Simulation summary

AgErSe<sub>2</sub> in No. 19 was studied in r²SCAN, where its conventional cell volume (16 atoms) equals 389.3 Å³.